DFT results

DFT (r2SCAN) predicts that AlZr$_{4}$N$_{2}$S [P$\bar{6}$m2, #187] has an abs. cross section per particle volume (small sphere in water, 400–700 nm) of 16 μm²/μm³ and an abs. cross section per particle volume (small sphere in water, 700–1350 nm) of 5.9 μm²/μm³.
DFT (r2SCAN) gives Sr2IrPt3Sn4 [P-4m2] an abs. cross section per particle volume (small sphere in water, 400–700 nm) of 28 μm²/μm³ and an abs. cross section per particle volume (small sphere in water, 700–1350 nm) of 5.1 μm²/μm³.